First-principles data

* rhombohedral SnGe in No. 166: PET-OMat-S (machine-learned potential) volume of the conventional unit cell (hexagonal axes) 364.6 Å³, number of formula units Z 6
* tetragonal Mg4SSe2Te in No. 115: PBEsol cell volume 214.3 Å³, number of atoms in the cell 8, volume per atom 26.79 Å³
* trigonal Zn3CdMg2Te6 in No. 156: PBEsol cell volume V (Z = 1) 369.3 Å³, volume per atom 30.77 Å³
* triclinic SnAl2IBr5 in No. 1: r2SCAN+D3(BJ) unit cell volume 306.4 Å³, number of atoms in the cell 9, volume per atom 34.05 Å³
* orthorhombic SnAu3AgSb in No. 25: PBEsol unit cell volume 120.3 Å³, number of formula units Z 1
* triclinic Ta16AgLi15O48 in No. 2: r2SCANh unit cell volume (Z = 1) 900.0 Å³
* rhombohedral GeSb2Se4 in No. 160: optB86b-vdW cell volume V (hexagonal axes, 21 atoms) 544.6 Å³
* tetragonal TiCr2O6 in No. 136: r2SCAN+U volume of the conventional unit cell 176.8 Å³, number of atoms in the cell 18, volume per atom 9.820 Å³
* orthorhombic Hf2PdO6 in No. 29: r2SCAN unit cell volume 809.3 Å³, number of atoms in the cell 72
* cubic In (indium) in No. 221: PBE (remark: doubtful) conventional cell volume 28.91 Å³, number of atoms in the cell 1
* BaSr4Ca4 in I4/mmm: r2SCAN unit cell volume (18 atoms) 924.8 Å³, volume per atom 51.38 Å³
* tetragonal Al4Ge in No. 87: TPSS unit-cell volume (Z = 2) 166.1 Å³
* cubic Si4Ge3C in No. 215: PBEsol volume of the conventional unit cell (8 atoms) 143.3 Å³
* rhombohedral MgHg3Se4 in No. 160: PBEsol unit cell volume (hexagonal axes) 675.7 Å³, number of formula units Z 3
* orthorhombic Sn2Si3 in No. 44: PET-OMAD-S (machine-learned potential) cell volume V 505.6 Å³, number of atoms in the cell 20
* zinc-blende cadmium telluride: AM05 volume of the unit cell (Z = 4) 277.4 Å³
* rhombohedral GaInSe2 in No. 160: PET-OMAD-S (machine-learned potential) unit cell volume (hexagonal axes) 271.6 Å³, number of atoms in the cell 12
* monoclinic V2S5 (vanadium pentasulfide) in No. 15: PET-OMat-S (machine-learned potential) conventional cell volume 508.0 Å³, number of formula units Z 4
* SrNiF6 in R-3: CHGNet 0.3.0+D3(BJ) (machine-learned potential) cell volume V (hexagonal axes, Z = 3) 323.3 Å³
* tetragonal Ga3CuBa in No. 107: PBEsol volume of the conventional unit cell 206.1 Å³, number of formula units Z 2, volume per atom 20.61 Å³
* monoclinic CoPtIr2Si4 in No. 6: SevenNet-l3i5 (machine-learned potential) unit cell volume (8 atoms) 113.1 Å³
* cubic Cd4Na4As3P in No. 215: PET-MAD-S 1.6 (machine-learned potential) cell volume V 273.1 Å³, number of formula units Z 1
* tetragonal In2AlSr3 in No. 123: HSE06 cell volume (6 atoms) 196.5 Å³, volume per atom 32.75 Å³
* Pb2Sn4BeCdTe8 in Fmmm: r2SCAN unit cell volume (64 atoms) 1996 Å³